Calculated properties

NbMn3Rh4 (P4/mmm) by r²SCAN => L* 79, CIELAB a* 2, CIELAB yellow-blue coordinate b* -1, C* 2
Ca2RhCuIn (Imm2) by r²SCAN => bulk modulus B 63 GPa
AgCu2 (Cmcm) by MACE-MPA-0 (machine-learned potential) => ΔE_f 0.09 eV per atom
P42/nmc Zn3P2(101) on F-43m InP(111)A, fit 4 by r2SCAN+rVV10 => W_sep 1.30 J m-2, shortest distance across the interface 2.34 Å, interface dipole potential step ΔV 0.0261 eV
Ba2EuCmO6 (Fm-3m) by r²SCAN => electron band mass 0.43 m0
RbSbCl6 (C2/c) by r2SCAN+rVV10 shifted to the HSE06 gap => n_b(589 nm) 1.87, refractive index at 589 nm nearly normal to the ab plane 1.88, refractive index n at 4° from [100] (λ = 589 nm) 1.89
Ca2PdNbO6 (P2_1/m) by r²SCAN => vibrational contribution to the free energy at 50 K 61 meV atom⁻¹, vibrational contribution to the free energy at 100 K 60 meV atom⁻¹, vibrational contribution to the free energy at 200 K 51 meV atom⁻¹, vibrational contribution to the free energy at 298 K 34 meV atom⁻¹, vibrational contribution to the free energy at 600 K -54 meV atom⁻¹, vibrational contribution to the free energy at 1000 K -227 meV atom⁻¹
MnNi5 (P-62m) by r²SCAN => Bader partial charge averaged over Mn sites 0.68 e, Bader partial charge averaged over Ni sites -0.14 e